DFT results

| crystal | symmetry | theory | result |
|---|---|---|---|
| trigonal YIn$_2$N$_3$ | P$\bar{3}$m1 | PBEsol | unit cell volume (6 atoms) 78.75 Å³; volume per atom 13.13 Å³ |
| orthorhombic dicalcium aluminate (Ca$_2$Al$_2$O$_5$) | Immm | r²SCAN | unit cell volume 316.0 Å³; number of atoms in the cell 18 |
| orthorhombic Ga$_2$BiSbSe$_8$ | Cmmm | r²SCAN | unit cell volume (24 atoms) 635.5 Å³ |
| PrRh2IrB2 | Cmmm | r2SCAN+rVV10 | unit cell volume (Z = 2) 162.4 Å³; volume per atom 13.53 Å³ |
| orthorhombic CaTiRhAgBi$_3$ | Pmm2 | r²SCAN | unit cell volume (70 atoms) 1702 Å³; volume per atom 24.32 Å³ |
| tetragonal TiGeSe$_4$ | I4$_1$/a | r²SCAN | unit cell volume 518.5 Å³; number of atoms in the cell 24; volume per atom 21.60 Å³ |
| tetragonal LaPS$_4$ | I4$_1$/acd | r²SCAN | unit cell volume (Z = 16) 2421 Å³; volume per atom 25.22 Å³ |
| monoclinic SnGe$_3$Te$_2$Se$_2$ | Pm | rev-vdW-DF2 | unit cell volume 217.2 Å³; number of atoms in the cell 8 |